r²SCAN+rVV10 predicts that K6SrI8 (Fm-3m) has a ΔE_hull of 9 meV per atom, a crystal binding energy relative to isolated atoms of 3.01 eV atom⁻¹, a D_calc of 3.26 g/cm3 and a formation energy E_f calculated with spin–orbit coupling (SOC) of -1.723 eV atom⁻¹. r²SCAN+rVV10 gives BiSb3S6 (#11) a ΔE_hull of 22 meV per atom, a crystal binding energy relative to isolated atoms of 3.27 eV atom⁻¹, a D_calc of 5.10 g/cm3 and a formation energy E_f calculated with spin–orbit coupling (SOC) of -0.289 eV atom⁻¹. r²SCAN predicts that Sr3Cu2RhO9 (#164) has a ΔE_hull of 48 meV per atom, a crystal binding energy relative to isolated atoms of 4.62 eV atom⁻¹ and a D_calc of 6.03 g/cm3. r²SCAN+rVV10 predicts that Fr2KLaBr6 (#225) has a ΔE_hull of 38 meV per atom, a D_calc of 4.31 g/cm3 and a formation energy E_f calculated with spin–orbit coupling (SOC) of -2.100 eV atom⁻¹. Experiment gives BiCuS2 (Pnma) a formation enthalpy of -138.2 kJ/mol (298 K, EMF). Experiment gives BiCuS2 (emplectite, Pnma) a density of 6.38 g/cm³ (298 K). r²SCAN+rVV10 gives BiCuS2 (#166) a ΔE_hull of 130 meV per atom, a crystal binding energy relative to isolated atoms of 3.45 eV atom⁻¹, a D_calc of 5.23 g/cm3 and a formation energy E_f calculated with spin–orbit coupling (SOC) of -0.157 eV atom⁻¹. r²SCAN gives NaTl3(SeO4)2 (#164) a ΔE_hull of 4 meV per atom, a crystal binding energy relative to isolated atoms of 3.56 eV atom⁻¹, a D_calc of 6.42 g/cm3 and a formation energy E_f calculated with spin–orbit coupling (SOC) of -1.009 eV atom⁻¹. r²SCAN+rVV10 gives In4GaBr5 (I4/m) a ΔE_hull of 100 meV per atom, a crystal binding energy relative to isolated atoms of 2.73 eV atom⁻¹ and a D_calc of 4.58 g/cm3. Measurements on Li(NH3)BH4 (Pnma) find a density of 0.673 g/cm³ (powder). r²SCAN+rVV10 predicts that Li(NH3)BH4 (#62) has a ΔE_hull of 0.0 meV per atom, a crystal binding energy relative to isolated atoms of 3.30 eV atom⁻¹ and a D_calc of 0.74 g/cm3. r²SCAN+rVV10 gives C10H12N6O (#15) a ΔE_hull of 379 meV per atom, a crystal binding energy relative to isolated atoms of 4.64 eV atom⁻¹ and a D_calc of 1.33 g/cm3. r²SCAN+rVV10 gives C15H13FO3S (P-1) a ΔE_hull of 217 meV per atom, a crystal binding energy relative to isolated atoms of 5.05 eV atom⁻¹ and a D_calc of 1.57 g/cm3. r²SCAN predicts that YAcNpO6 (#163) has a ΔE_hull of 0.0 meV per atom, a crystal binding energy relative to isolated atoms of 6.74 eV atom⁻¹, a D_calc of 7.21 g/cm3 and a formation energy E_f calculated with spin–orbit coupling (SOC) of -3.543 eV atom⁻¹. r²SCAN gives RaLaCuO2(BO3) (P4bm) a ΔE_hull of 0.0 meV per atom, a crystal binding energy relative to isolated atoms of 5.98 eV atom⁻¹, a D_calc of 7.15 g/cm3 and a formation energy E_f calculated with spin–orbit coupling (SOC) of -2.684 eV atom⁻¹.